{"compound": "HfZr2Pd4As4 (hafnium zirconium palladium arsenide)", "space_group": "#6", "method": "HSE06 + SOC", "undoped Seebeck coefficient (best conducting, 300 K) [μV/K]": -4, "undoped Seebeck coefficient (best conducting, 600 K) [μV/K]": 0, "undoped Seebeck coefficient (best conducting, 900 K) [μV/K]": 10, "undoped Seebeck coefficient (second, 300 K) [μV/K]": -2, "undoped Seebeck coefficient (second, 600 K) [μV/K]": -2, "undoped Seebeck coefficient (second, 900 K) [μV/K]": -5}
{"compound": "defect chalcopyrite zinc indium telluride", "method": "r2SCAN + SOC", "undoped Seebeck coefficient (a, 600 K) [μV/K]": -494, "undoped Seebeck coefficient (a, 900 K) [μV/K]": -298, "undoped Seebeck coefficient (c, 600 K) [μV/K]": -270, "undoped Seebeck coefficient (c, 900 K) [μV/K]": -31}